At the PBEsol level, TiRuO3 (space group R-3m) shows a volume per atom of 10.6 Å^3/atom.
At the M05-2X level, C32H30O8S2 (space group P-1) (at 0.5 GPa) shows a calculated electronic band gap of 3.29 eV.
According to r2SCAN, natroxalate (Na2C2O4) has an avg. on-site spring constant k of Na of 56 N/m, an avg. on-site spring constant k of C of 860 N/m and an avg. on-site spring constant k of O of 415 N/m.
At the r2SCAN level, MgAg2Sb (space group I4/mmm) shows a resistivity–mean free path product along the worst axis of 19.9 ×10⁻¹⁶ Ω m².